cubic AlZr3O (space group Pm-3m, cubic) was studied in r²SCAN (remark: the magnetic order is undecided), where its largest atomic moment equals 0.09 μB, its magnetisation equals 0.10 T, its size of the spin polarisation at Fermi level equals 5 % and its lead of parallel spins over the best other order equals 1 meV per magnetic atom.
Within PBEsol+DMFT at 600 K, paramagnetic, rhombohedral TiAcO3 (space group R-3c, rhombohedral) (double counting: following, kelvin: 600) is found to have a paramagnet's gap by DMFT of 0.0 eV, a mass enhancement by DMFT of 2.0, an electronic heat capacity coefficient γ by DMFT, per formula unit of 10.8 mJ/(mol K²), a paramagnet's largest lasting local moment along one axis by DMFT of 0.5 μB and a largest instantaneous local moment along one axis by DMFT of 1.35 μB.
Within GGA-PBEsol, the tetragonal GaZnNi2(110) surface (space group P4/mmm, tetragonal) (d_slab = 6.1 Å) is found to have a calculated band gap of 0.00 eV.
Within r2SCAN+rVV10, rock-salt GeSe (space group Fm-3m, cubic) is found to have a density of 5.76 g/cm³, an energy above competing phases of 76 meV/atom and a cohesive energy of 3.55 eV/atom. As measured, GeSe (Pnma) has a cohesive energy of 642 kJ/mol (heats of formation). As measured, GeSe (orthorhombic, Pnma) has a density of 5.52 g/cm³.
Within RPBE, Zr2HfC (space group P63/mmc) (on the lattice of Zr2RuC) is found to have a calculated band gap of 0.00 eV.
Within r2SCAN+U, AgTiF6 (space group C2) is found to have a density of 3.92 g/cm³ and an energy above competing phases of 54 meV/atom.
YMn3Al4O12 (space group Im-3) was studied in r2SCAN+U, where its largest atomic moment equals 3.37 μB, its magnetisation equals 0.00 T and its lead of parallel spins over the best other order equals -12 meV per magnetic atom.
Within r2SCAN, from the optical spectrum, orthorhombic InHgMg (space group Pnma, orthorhombic) is found to have a plasma energy of the free electrons of 6.99 eV.